First-principles data

[r2SCAN] Mg2ZnSeS2 (Cmc21), at 600 K: a-axis lattice thermal conductivity = 4.8 W/(m K), b-axis lattice thermal conductivity = 5.0 W/(m K), lattice part of the thermal conductivity along c = 6.0 W/(m K)
[r²SCAN+rVV10] monoclinic Ga₄MnMgSe₈ (No. 5), T = 300 K: lattice thermal conductivity κL = 5.9 W/(m K), isotopically pure κph = 6.1 W/(m K), lattice thermal conductivity at a grain size of 100 nm = 3.1 W/(m K), thermal diffusivity α (lattice only) = 3.8 mm²/s, constant-volume volumetric heat capacity ρc_v = 1.56 MJ/(m³ K), heat-capacity-weighted anharmonic phonon linewidth as a percentage of frequency = 0.82
[r²SCAN+U] trigonal IrNiAgF₆ (No. 163), T = 600 K: lattice thermal conductivity κL = 1.1 W/(m K), isotopically pure κph = 1.1 W/(m K), lattice thermal conductivity at a grain size of 100 nm = 1.1 W/(m K), thermal diffusivity α (lattice only) = 0.40 mm²/s, constant-volume volumetric heat capacity ρc_v = 2.79 MJ/(m³ K), heat-capacity-weighted anharmonic phonon linewidth as a percentage of frequency = 7.3
[r²SCAN+rVV10] brannerite-type magnesium metavanadate (No. 12), T = 600 K: a-axis lattice thermal conductivity = 3.9 W/(m K), b-axis lattice thermal conductivity = 6.3 W/(m K), lattice part of the thermal conductivity along c = 2.5 W/(m K)
[r2SCAN] tetragonal Sc₂Ba₃O₅S (No. 123), T = 300 K: lattice thermal conductivity κL = 3.5 W/(m K), isotopically pure κph = 3.5 W/(m K), lattice thermal conductivity at a grain size of 100 nm = 2.8 W/(m K), thermal diffusivity α (lattice only) = 1.7 mm²/s, constant-volume volumetric heat capacity ρc_v = 1.99 MJ/(m³ K), heat-capacity-weighted anharmonic phonon linewidth as a percentage of frequency = 2.6
[r²SCAN+rVV10] tetragonal AlMnAg₂Se₄ (No. 82), T = 300 K (remark: metallic, and in good metals electrons carry most of the heat; the lattice part leaves out scattering by electrons, so may be too high): a-axis lattice thermal conductivity = 0.98 W/(m K), b-axis lattice thermal conductivity = 0.98 W/(m K), lattice part of the thermal conductivity along c = 0.96 W/(m K)
[r2SCAN] tetragonal SnZn₂SiN₄ (No. 82), T = 300 K: lattice thermal conductivity κL = 41 W/(m K), isotopically pure κph = 45 W/(m K), lattice thermal conductivity at a grain size of 100 nm = 12 W/(m K), thermal diffusivity α (lattice only) = 17 mm²/s, constant-volume volumetric heat capacity ρc_v = 2.45 MJ/(m³ K), heat-capacity-weighted anharmonic phonon linewidth as a percentage of frequency = 0.76
[r2SCAN] Cu2B2Se3S (C2), at 600 K: a-axis lattice thermal conductivity = 3.5 W/(m K), b-axis lattice thermal conductivity = 3.3 W/(m K), lattice part of the thermal conductivity along c = 3.3 W/(m K)
[r2SCAN] MgInGaS4 (I-4), at 600 K: lattice thermal conductivity κL = 3.7 W/(m K), isotopically pure κph = 3.7 W/(m K), lattice thermal conductivity at a grain size of 100 nm = 2.4 W/(m K), thermal diffusivity α (lattice only) = 2.2 mm²/s, constant-volume volumetric heat capacity ρc_v = 1.70 MJ/(m³ K), heat-capacity-weighted anharmonic phonon linewidth as a percentage of frequency = 2.2
[r2SCAN] ordered inverse spinel dimagnesium titanate, T = 300 K: a-axis lattice thermal conductivity = 13 W/(m K), b-axis lattice thermal conductivity = 13 W/(m K), lattice part of the thermal conductivity along c = 13 W/(m K)
[r2SCAN] trigonal barium metaantimonate (No. 162), T = 600 K: lattice thermal conductivity κL = 4.1 W/(m K), isotopically pure κph = 4.1 W/(m K), lattice thermal conductivity at a grain size of 100 nm = 3.4 W/(m K), thermal diffusivity α (lattice only) = 1.7 mm²/s, constant-volume volumetric heat capacity ρc_v = 2.41 MJ/(m³ K), heat-capacity-weighted anharmonic phonon linewidth as a percentage of frequency = 2.1
[r²SCAN+U] Ca5CoO6 (C2/m), at 300 K: lattice thermal conductivity κL = 3.9 W/(m K), isotopically pure κph = 3.9 W/(m K), lattice thermal conductivity at a grain size of 100 nm = 2.8 W/(m K), thermal diffusivity α (lattice only) = 1.5 mm²/s, constant-volume volumetric heat capacity ρc_v = 2.67 MJ/(m³ K), heat-capacity-weighted anharmonic phonon linewidth as a percentage of frequency = 4.4
[r²SCAN+rVV10] Cd5TeS4 (R3m), at 300 K: a-axis lattice thermal conductivity = 4.4 W/(m K), b-axis lattice thermal conductivity = 4.4 W/(m K), lattice part of the thermal conductivity along c = 2.0 W/(m K)
[r2SCAN] hexagonal strontium monoxide (No. 194), T = 600 K: lattice thermal conductivity κL = 3.5 W/(m K), isotopically pure κph = 3.5 W/(m K), lattice thermal conductivity at a grain size of 100 nm = 2.9 W/(m K), thermal diffusivity α (lattice only) = 1.5 mm²/s, constant-volume volumetric heat capacity ρc_v = 2.35 MJ/(m³ K), heat-capacity-weighted anharmonic phonon linewidth as a percentage of frequency = 6.8
[r²SCAN+rVV10] GaAlSe3 (Cc), at 300 K: lattice thermal conductivity κL = 6.2 W/(m K), isotopically pure κph = 6.3 W/(m K), lattice thermal conductivity at a grain size of 100 nm = 3.3 W/(m K), thermal diffusivity α (lattice only) = 4.0 mm²/s, constant-volume volumetric heat capacity ρc_v = 1.54 MJ/(m³ K), heat-capacity-weighted anharmonic phonon linewidth as a percentage of frequency = 0.89
[r2SCAN] orthorhombic molybdic anhydride (No. 33), T = 600 K: a-axis lattice thermal conductivity = 2.4 W/(m K), b-axis lattice thermal conductivity = 2.1 W/(m K), lattice part of the thermal conductivity along c = 4.2 W/(m K)